Simulation summary

We ran DFT-r2SCAN on Tl$_2$Y$_4$Cu$_4$S$_9$ (C2/m, #12) and found that its closest Cu–S contact distance is 2.33 Å, its closest Y–S contact distance is 2.68 Å and its closest Tl–S contact distance is 3.15 Å.